1. K2NaI3 (Immm): vdW-DF mean electron effective mass 0.33 electron masses
2. Tl3PbCu2F9 (C2/m): r2SCAN mean electron effective mass 22.00 electron masses
3. Cs2Rb2BeAsP (R3m): r²SCAN+D4 mean electron effective mass 0.31 electron masses
4. Rb2LaReN4 (I-4): PBEsol mean electron effective mass 0.66 electron masses
5. TiO2 (Pnma): r2SCAN mean electron effective mass 2.50 electron masses [expt.: TiO2 (anatase, I41/amd): electron mass 1 m_e (approximate)]
6. TlLuBeF6 (P21/m): r2SCAN mean electron effective mass 0.96 electron masses
7. ordered Ba0.75Sr0.25SnO3 (Pmmm): r2SCAN mean electron effective mass 0.21 electron masses
8. Zn2ScSbO6 (R3): r2SCAN mean electron effective mass 0.35 electron masses
9. C14H11FN2O3 (Cc): r²SCAN+rVV10 mean electron effective mass 2.90 electron masses
10. K2Y2PuS6 (C2/m): r²SCAN+rVV10 mean electron effective mass 8.10 electron masses
11. Ca2LaRuO6 (P-1): MS-B86bl (remark: not the ground state) mean electron effective mass 1.04 electron masses
12. PbVAsO6 (P312): r²SCAN+SOC (remark: doubtful) mean electron effective mass 1.39 electron masses